Calculated properties

Formula  Symmetry  Method  Result
PbHg6Al8Te20  C2  r²SCAN+rVV10  unit cell volume (Z = 2) 2348 Å³
Rb2MgBr2Cl2  I4/mmm  DFT (r2SCAN)  unit cell volume 431.1 Å³; number of formula units Z 2; volume per atom 30.80 Å³
BaCuTeF  P4/nmm  WC  unit cell volume (Z = 2) 177.5 Å³
Cu7GaAl6O14  R-3  HSEsol  unit cell volume (hexagonal axes, Z = 3) 829.1 Å³
ZnGeN2  P3m1  MACE-MPA-0 (machine-learned potential)  unit cell volume 48.31 Å³; number of formula units Z 1; volume per atom 12.08 Å³
Al2NP  P-4m2  DFT (LDA)  unit cell volume (8 atoms) 115.6 Å³; volume per atom 14.45 Å³
Mg3Mn4O7  Immm  r²SCAN+U  unit cell volume (28 atoms) 288.4 Å³
VN  P63mc  PET-OMat-S (machine-learned potential)  unit cell volume (4 atoms) 43.78 Å³
CaAl2C2  P-3m1  MACE-MPA-0 (machine-learned potential)  unit cell volume 65.36 Å³; number of formula units Z 1
TiTaSe  P4/nmm  r²SCAN+rVV10  unit cell volume 111.0 Å³; number of atoms in the cell 6
Li4SiO4  Cmcm  MACE-MPA-0 (machine-learned potential)  unit cell volume 340.9 Å³; number of atoms in the cell 36
LaOs2Al2B  P4/mmm  DFT (r2SCAN)  unit cell volume 101.2 Å³; number of formula units Z 1